Calculated properties

LDA gives FeAuPdMn in I-4m2 (remark: another spin order may be lower) a total magnetic moment of 0.86 μB per formula unit.
r²SCAN+rVV10 predicts that Cd2ZnSe3 in Imm2 has a total magnetic moment per formula unit of 0.00 μB.
BEEF-vdW predicts that FeCo4Ni8 in C2/m has a magnetic moment of 14.29 μB/formula unit.
r²SCAN gives Be₂MnB₂ in No. 71 a net magnetic moment of 0.00 μB/formula unit.
HSE06 gives C₅₃O in No. 160 a magnetic moment of 0.00 μB per formula unit.
PBE gives NiZn₂O₃ in No. 164 a magnetic moment of 0.00 μB per formula unit.
r²SCAN gives RuZr₃O in No. 63 a total magnetic moment of 0.00 μB/formula unit.
HSE06 gives Mo₃CuY₄Ba₈O₂₄ in No. 87 a total magnetic moment per formula unit of 0.00 μB.
PBEsol+SOC predicts that Fe3Ga2 in R-3m has a total spin moment of 6.14 μB per formula unit.
r²SCAN gives OsRa₂NaO₆ in No. 166 a total magnetic moment per formula unit of 1.0 μB.
r²SCAN predicts that Au₃Fe₂ in No. 139 (remark: another spin order may be lower) has a magnetic moment of 6.31 μB/formula unit.
r²SCAN predicts that AlBe₃Ni₂ in No. 191 has a net moment per formula unit of 0.00 μB.
r²SCAN gives Sc3V7C8 in I4/m a total magnetic moment of 0.00 μB per formula unit.
r²SCAN gives Co₂YB₂ in No. 139 a magnetic moment per formula unit of 0.00 μB.
r²SCAN gives Am₃Ba₄O₁₀ in No. 139 a total magnetic moment of 15.00 μB per formula unit.
mBJ gives FeCr₃O₆ in No. 146 a total spin moment of 2.0 μB/formula unit.
r²SCAN gives CoMoSi in No. 216 (remark: another spin order may be lower) a net magnetic moment of 0.91 μB per formula unit.
PBEsol predicts that LiCa6Ni5N6 in P2/m has a net moment per formula unit of 0.00 μB.
r²SCAN gives Fe₄TiP₁₂ in No. 204 a net magnetic moment of 0.2 μB/formula unit.
r²SCAN+rVV10 gives ZnAg₂SiS₄ in No. 7 a net magnetic moment of 0.00 μB/formula unit.
r²SCAN predicts that AlW₂B₄ in No. 71 has a total spin moment of 0.00 μB/formula unit.
r²SCAN+U+rVV10 gives VNbF₆ in No. 148 a magnetic moment of 4.0 μB per formula unit.
r²SCAN+rVV10 predicts that C₃H₄OSe in No. 2 has a magnetic moment of 0.00 μB per formula unit.
r²SCAN gives AuPtPd₆ in No. 123 a magnetic moment per formula unit of 2.50 μB.